Computed values

Sc5AgAl4 in P4/mmm | DFT-r2SCAN | Sc 3d electron count per atom (filled states): 1.9 | centroid of the occupied Sc 3d PDOS (E_F = 0): -1.87 eV | Ag 4d electron count per atom (filled states): 9.7 | centroid of the occupied Ag 4d PDOS (E_F = 0): -5.33 eV | Al 3p electron count per atom (filled states): 2.4 | centroid of the occupied Al 3p PDOS (E_F = 0): -2.70 eV